We ran DFT (PBEsol) on Hf2ZrScNb4 [Cm] and found that its unit-cell volume is 942.4 Å³ and its number of atoms in the cell is 48.
When LaPd2Ge2 [I4/mmm] is calculated with r2SCAN meta-GGA, the unit-cell volume is 194.6 Å³ and the number of formula units Z is 2.
We ran r2SCAN meta-GGA on TiGeAs [P4/nmm] and found that its unit-cell volume (6 atoms) is 99.48 Å³ and its volume per atom is 16.58 Å³.
We ran PET-OMAD-S (machine-learned potential) on CaIrSi3 [I4mm] and found that its unit-cell volume is 171.0 Å³, its number of atoms in the cell is 10 and its volume per atom is 17.10 Å³.
When L12 Mn3Ir [Pm-3m] is calculated with vdW-DF3-opt2, the unit-cell volume (4 atoms) is 48.56 Å³.
When BaLaAuTe2Se [Cmcm] is calculated with r2SCAN+rVV10, the unit-cell volume is 753.4 Å³, the number of formula units Z is 4 and the volume per atom is 31.39 Å³.
When MnFe4 [I4/mmm] is calculated with DFT (PBEsol), the unit-cell volume is 107.7 Å³ and the number of atoms in the cell is 10.
We ran HSE06 hybrid DFT on RbHgBi [P6_3/mmc] and found that its unit-cell volume (Z = 2) is 244.0 Å³.
When Ta2Co5Ir [P4/mmm] is calculated with r2SCAN meta-GGA, the unit-cell volume is 99.76 Å³ and the number of formula units Z is 1.
When zinc-blende ZnO is calculated with PBE+D4+U, the unit-cell volume (8 atoms) is 87.25 Å³.
When SnSiO4 [Cmmm] is calculated with DFT-LDA, the unit-cell volume is 116.3 Å³, the number of atoms in the cell is 12 and the volume per atom is 9.689 Å³.
We ran r2SCAN meta-GGA on Mg4La2PtLi [Pm] and found that its unit-cell volume (8 atoms) is 197.0 Å³.